compound	symmetry	theory	remark	formation energy from the elements [eV/atom]
BaSnP	P4/nmm	r2SCAN+rVV10	-	-0.88
ZnSnAsSb	I2_12_12_1	AM05	doubtful: it includes the strain energy of another functional's geometry	-0.07
Sr2In2O5	I-42m	LDA	doubtful: it includes the strain energy of another functional's geometry	-2.38
TiAgAu	P4/nmm	r²SCAN	-	-0.27
RbFeZrS3	Cmcm	r²SCAN	-	-1.44
RbCa2Cl5	C2/m	r2SCAN+rVV10	-	-2.63
OsPdAs	F-43m	r2SCAN-L	-	0.15
Zr3NbPd2	P4/mmm	AM05	doubtful: it includes the strain energy of another functional's geometry	-0.40
Nb4N5	I4/m	r²SCAN	-	-1.23
RbSnAs	P3m1	PET-OMat-S+D3(BJ) (machine-learned potential)	-	-0.38
KBaSb	F-43m	AM05	doubtful: it includes the strain energy of another functional's geometry	-0.73
ZrPt5Zn4	P4/mmm	r²SCAN	-	-0.70